LiAsO3 (lithium metaarsenate) (space group R3c) was studied in r²SCAN, where its unit cell volume (hexagonal axes, 30 atoms) equals 255.3 Å³ and its volume per atom equals 8.510 Å³.
VAlZnO4 (space group Imma) was studied in r²SCAN+U, where its volume of the unit cell equals 281.4 Å³ and its number of atoms in the cell equals 28.
TlCd3O5H4F3 (space group P21) was studied in HSE06+D3, where its unit cell volume equals 359.4 Å³ and its number of atoms in the cell equals 32.
Zr3HfGe4Si4 (space group C222) was studied in PET-OMat-S (machine-learned potential), where its cell volume V equals 418.5 Å³, its number of formula units Z equals 2 and its volume per atom equals 17.44 Å³.
Within MACE-MPA-0 (machine-learned potential), CrWO4 (space group Cmmm) (remark: doubtful: it relaxed to a cell whose proportions differ from the given one's by over 8%) is found to have a volume of the conventional unit cell (Z = 2) of 136.7 Å³ and a volume per atom of 11.39 Å³.
NaGaTe2 (space group P3m1) was studied in r²SCAN+rVV10, where its cell volume V equals 124.8 Å³ and its number of atoms in the cell equals 4.
Within PBEsol, Ti (titanium) (space group P6/mmm) is found to have a cell volume V (3 atoms) of 49.17 Å³.
Within r²SCAN+rVV10, Cu5PdIrTe7 (space group R3m) is found to have a conventional cell volume (hexagonal axes, Z = 3) of 861.4 Å³.
AcN (actinium nitride) (space group Fm-3m) was studied in r²SCAN+rVV10, where its unit cell volume equals 167.8 Å³ and its number of formula units Z equals 4.
NbTaTe4 (space group P1) was studied in r²SCAN+D4, where its volume of the unit cell equals 485.3 Å³, its number of atoms in the cell equals 18 and its volume per atom equals 26.96 Å³.
Within r²SCAN, Al2InAu3 (space group P4/mmm) is found to have a cell volume (Z = 1) of 107.9 Å³.
Within PBE, NiHfGeSi (space group Pm) is found to have a unit cell volume (Z = 2) of 126.7 Å³ and a volume per atom of 15.83 Å³.